Calculated properties

[r2SCAN meta-GGA] Ta5W6Mo (space group Immm): volume = 17 Å³/atom